Computed values

PBE predicts that Cs2 P2 V1 (Ibam) has a volume of the conventional unit cell of 696.0 Å³ and a number of formula units Z of 4.
revTPSS predicts that Br1 H1 Se1 Sr1 (P63mc) has a volume of the conventional unit cell of 225.7 Å³, a number of formula units Z of 2 and a volume per atom of 28.21 Å³.
MACE-MPA-0 (machine-learned potential) predicts that Au1 Cd3 (Pm-3m) has a volume of the conventional unit cell (4 atoms) of 81.65 Å³.
LDA predicts that CS14 (R-3m) has a volume of the conventional unit cell (hexagonal axes, Z = 3) of 955.5 Å³.
r²SCAN predicts that Ag2 Au3 Zn2 (C2/m) has a volume of the conventional unit cell of 230.9 Å³ and a number of atoms in the cell of 14.
r²SCAN+rVV10 gives Al1 As8 Sb1 Si2 Te6 (R3) a volume of the conventional unit cell (hexagonal axes) of 1619 Å³ and a number of atoms in the cell of 54.
r²SCAN gives S2 Sc1 Tl1 (P63/mmc) a volume of the conventional unit cell (Z = 2) of 185.7 Å³.
r²SCAN predicts that Br3 I3 K2 S1 (Fmm2) has a volume of the conventional unit cell of 1268 Å³ and a number of atoms in the cell of 36.
PET-OMat-S (machine-learned potential) predicts that L12 AuCu3 has a volume of the conventional unit cell of 53.53 Å³, a number of atoms in the cell of 4 and a volume per atom of 13.38 Å³.
r²SCAN gives Ca2 Cu4 Ga1 Si3 (P-4m2) a volume of the conventional unit cell (Z = 1) of 162.5 Å³.
PET-OMAD-S (machine-learned potential) gives Mg3Al (I4/mmm) a volume of the conventional unit cell (Z = 2) of 164.0 Å³.
HSEsol gives 10H-carborundum (P3m1) a volume of the conventional unit cell (Z = 10) of 203.5 Å³.
r²SCAN predicts that Co1 In2 O6 Sn1 (R3) has a volume of the conventional unit cell (hexagonal axes, 30 atoms) of 360.3 Å³ and a volume per atom of 12.01 Å³.
vdW-DF2 predicts that akimotoite (magnesium metasilicate) (R-3) has a volume of the conventional unit cell (hexagonal axes, 30 atoms) of 279.6 Å³.
PBEsol+U gives TaNbO5 (Pmm2) a volume of the conventional unit cell of 193.3 Å³, a number of atoms in the cell of 14 and a volume per atom of 13.81 Å³.
r²SCAN gives ZnLuAlTe4 (I-4) a volume of the conventional unit cell of 486.1 Å³, a number of atoms in the cell of 14 and a volume per atom of 34.72 Å³.
r²SCAN+rVV10 predicts that Be2 Si2 Th1 (I4/mmm) has a volume of the conventional unit cell (10 atoms) of 155.8 Å³ and a volume per atom of 15.58 Å³.
r²SCAN predicts that Si2GeSn (Fmm2) has a volume of the conventional unit cell of 406.3 Å³ and a number of atoms in the cell of 16.
r²SCAN gives F12 Pb1 Pd2 Sn1 (R-3m) a volume of the conventional unit cell (hexagonal axes, Z = 3) of 631.3 Å³.
r²SCAN gives Ti3Co6Ni2Pt (C2/m) (remark: doubtful) a volume of the conventional unit cell (Z = 2) of 289.2 Å³.
PBEsol gives Co1 In5 Pd4 (P4/mmm) a volume of the conventional unit cell of 166.4 Å³ and a number of atoms in the cell of 10.
r²SCAN predicts that Cu1 Ga2 Tb1 (Cmcm) has a volume of the conventional unit cell (Z = 4) of 281.3 Å³ and a volume per atom of 17.58 Å³.
GFN1-xTB (tight binding) predicts that ScB5P6 (Amm2) has a volume of the conventional unit cell of 368.7 Å³ and a number of atoms in the cell of 24.
MACE-MPA-0 (machine-learned potential) predicts that C2 Ge1 O6 (C222) has a volume of the conventional unit cell (18 atoms) of 193.8 Å³.
LDA predicts that Ag2 Sc3 Zn1 (P4/mmm) has a volume of the conventional unit cell of 108.0 Å³, a number of formula units Z of 1 and a volume per atom of 18.00 Å³.
r²SCAN predicts that Ca1 Ga1 Sb2 (P21/m) has a volume of the conventional unit cell (8 atoms) of 216.1 Å³ and a volume per atom of 27.01 Å³.
PBE predicts that Pb2ScNbO6 (Pmm2) has a volume of the conventional unit cell (10 atoms) of 144.4 Å³ and a volume per atom of 14.44 Å³.
PBEsol predicts that In5 Sr1 (P6/mmm) has a volume of the conventional unit cell (Z = 1) of 160.1 Å³.
r²SCAN gives K2Mo3S13 (Cm) a volume of the conventional unit cell (36 atoms) of 943.2 Å³.
PBEsol gives LaAgZn2 (Fm-3m) a volume of the conventional unit cell (Z = 4) of 318.3 Å³ and a volume per atom of 19.89 Å³.
r²SCAN predicts that Ca4Zn4Si3Ge (Imm2) has a volume of the conventional unit cell (24 atoms) of 508.4 Å³.
r²SCAN+rVV10 predicts that Cl6 Pb1 Pm1 Rb1 (P-31c) has a volume of the conventional unit cell of 620.1 Å³ and a number of formula units Z of 2.